DFT results

DFT-r2SCAN run on YSbS3 in P21/m finished: average distance between Sb and its 3 nearest neighbours = 2.544 Å